Simulation summary

According to r2SCAN, PbVF6 (R-3m) has a unit cell volume (hexagonal axes) of 311.2 Å³ and a number of formula units Z of 3. At the PBEsol level, In2Al4P5Sb (P3m1) shows a cell volume (Z = 1) of 280.7 Å³. According to r2SCAN, Sc2HfTaCN3 (P4mm) has a unit-cell volume (Z = 1) of 90.48 Å³ and a volume per atom of 11.31 Å³. At the rev-vdW-DF2 level, (NSeS)(NS2)7(AsF6)8 (Cm) shows a unit cell volume of 2562 Å³ and a number of formula units Z of 2. At the vdW-DF-cx level, GeSe2 (germanium diselenide) (R-3m) (remark: doubtful: it relaxed to a cell whose proportions differ from the given one's by over 8%) shows a volume of the conventional unit cell (hexagonal axes, Z = 3) of 201.2 Å³ and a volume per atom of 22.36 Å³. According to r2SCAN, eulytite (bismuth orthosilicate) has a unit cell volume of 1097 Å³ and a number of formula units Z of 4. At the r²SCAN+SOC level, BaSnS3 (C2/m) shows a conventional cell volume (Z = 4) of 525.3 Å³. According to r²SCAN+rVV10, K2Na8O5 (R-3m) has a unit cell volume (hexagonal axes) of 707.4 Å³ and a number of formula units Z of 3. At the MACE-MPA-0 (machine-learned potential) level, TaAg6Sb (P4/mmm) shows a conventional cell volume of 151.0 Å³ and a number of formula units Z of 1. According to r2SCAN, La3Fe2RuCo6 (C2/m) has a volume of the unit cell (24 atoms) of 447.0 Å³ and a volume per atom of 18.62 Å³. According to r²SCAN+rVV10, TiSe2S (P2_1/m) has a cell volume V of 164.8 Å³, a number of formula units Z of 2 and a volume per atom of 20.60 Å³. At the r²SCAN+SOC level, NaBaTa2O6 (P4/mmm) shows a unit cell volume (10 atoms) of 130.2 Å³ and a volume per atom of 13.02 Å³. According to r2SCAN, MgAl2Se4 (P-42m) has a volume of the unit cell (Z = 1) of 176.6 Å³. According to r²SCAN+rVV10, Nb6C3P2Cl2 (P-3m1) has a unit cell volume (Z = 1) of 192.4 Å³ and a volume per atom of 14.80 Å³. At the r2SCAN level, Mg7SiN6 (Ibam) shows a unit-cell volume of 633.4 Å³ and a number of atoms in the cell of 56. According to r²SCAN+U, V2Mo3O14 (C2) has a volume of the unit cell of 502.4 Å³ and a number of formula units Z of 2. According to rev-vdW-DF2, ZrSnS4 (P2/m) has a volume of the conventional unit cell (6 atoms) of 137.8 Å³ and a volume per atom of 22.96 Å³. At the r²SCAN0 level, quartz-type boron phosphate (P3_121) shows a volume of the unit cell of 170.1 Å³ and a number of formula units Z of 3. At the r2SCAN level, Th6FeGe3 (Immm) shows a unit-cell volume of 1054 Å³ and a number of atoms in the cell of 40. According to r2SCAN, double perovskite Sr2AlTaO6 (Fm-3m) has a unit cell volume of 473.5 Å³, a number of formula units Z of 4 and a volume per atom of 11.84 Å³. According to PBEsol, LaScPd2Bi2 (R3m) has a unit-cell volume (hexagonal axes) of 439.4 Å³ and a number of formula units Z of 3. According to PET-OMat-S (machine-learned potential), LiSr2Ge3 (Pnnm) has a cell volume V (24 atoms) of 615.9 Å³. According to r²SCAN+rVV10, Er2TeS2 (Immm) has a volume of the conventional unit cell of 287.8 Å³, a number of atoms in the cell of 10 and a volume per atom of 28.78 Å³. At the r²SCAN+rVV10 level, Ba2La3S6 (C2/m) shows a unit cell volume of 677.6 Å³ and a number of formula units Z of 2. According to r²SCAN+rVV10, HfSiF8 (Pnma) has a volume of the unit cell of 442.8 Å³ and a number of formula units Z of 4. At the r2SCAN level, Sn4SiGe5 (R3m) shows a cell volume (hexagonal axes, 30 atoms) of 817.5 Å³. At the r2SCAN level, YCuS2 (Pnma) shows a cell volume of 331.5 Å³ and a number of formula units Z of 4. At the r2SCAN level, Ti3Fe4Zn (Im-3m) shows a unit cell volume of 214.6 Å³, a number of formula units Z of 2 and a volume per atom of 13.41 Å³. According to r2SCAN, Na (sodium) (P6_3/mmc) has a unit cell volume of 75.67 Å³ and a number of atoms in the cell of 2. According to PBEsol, wurtz-stannite copper zinc silicon sulfide has a volume of the unit cell of 281.1 Å³ and a number of atoms in the cell of 16. At the rigid-ion Morse (force field) level, ZnGe2O5 (Cmcm) shows a volume of the unit cell of 340.2 Å³, a number of formula units Z of 4 and a volume per atom of 10.63 Å³. According to TPSS, CaRu2Zn2B (P4/mmm) has a volume of the conventional unit cell of 94.94 Å³ and a number of atoms in the cell of 6.